ScBiAl₂O₆ (R32) was studied in PBE, where its conventional cell volume (hexagonal axes) equals 313.3 Å³, its number of formula units Z equals 3 and its volume per atom equals 10.44 Å³.
Within r2SCAN, MgCdHg₂Se₄ (P3m1) is found to have a conventional cell volume of 458.2 Å³ and a number of atoms in the cell of 16.
Within r2SCAN, BaThCuZnSi₂ (P3m1) is found to have a conventional cell volume of 139.7 Å³ and a number of formula units Z of 1.
Within WC, Cd₃MgS₂Te₂ (R3m) is found to have a conventional cell volume (hexagonal axes, 24 atoms) of 699.3 Å³.
Na5BiO5 (C2/m) was studied in PBEsol, where its conventional cell volume equals 305.9 Å³ and its number of formula units Z equals 2.
Within GFN1-xTB (tight binding), ordered Sn₀.₃Ge₀.₇ (R3m) is found to have a conventional cell volume (hexagonal axes) of 801.7 Å³ and a number of atoms in the cell of 30.
CaI2 (P-3m1) was studied in BLYP (remark: it relaxed far from the starting structure), where its conventional cell volume equals 222.9 Å³ and its number of formula units Z equals 1.
Within LDA, Bi₂Se₂Te (R3m) is found to have a conventional cell volume (hexagonal axes) of 434.2 Å³ and a number of atoms in the cell of 15.
Cu₂SiS₃ (Imm2) was studied in PBEsol, where its conventional cell volume (Z = 2) equals 204.9 Å³.
Within r2SCAN+rVV10, L21 YPd₂In is found to have a conventional cell volume of 303.4 Å³, a number of formula units Z of 4 and a volume per atom of 18.96 Å³.
TaPt₆Sn (P4/mmm) was studied in MACE-MPA-0 (machine-learned potential), where its conventional cell volume equals 130.8 Å³ and its number of atoms in the cell equals 8.
BaSrMgWO6 (F-43m) was studied in PBE, where its conventional cell volume (Z = 4) equals 530.4 Å³ and its volume per atom equals 13.26 Å³.
Within r2SCAN+rVV10, ZrV2CN2 (Imm2) is found to have a conventional cell volume (Z = 2) of 120.2 Å³ and a volume per atom of 10.01 Å³.
ZnSiN2 (R3m) was studied in PET-OMAD-S (machine-learned potential), where its conventional cell volume (hexagonal axes) equals 125.6 Å³, its number of formula units Z equals 3 and its volume per atom equals 10.46 Å³.
CaSiN₂ (I4̄2d) was studied in r2SCAN, where its conventional cell volume equals 191.7 Å³, its number of atoms in the cell equals 16 and its volume per atom equals 11.98 Å³.
Within r2SCAN, BaTlInGa2 (I-4m2) is found to have a conventional cell volume (Z = 2) of 267.3 Å³ and a volume per atom of 26.73 Å³.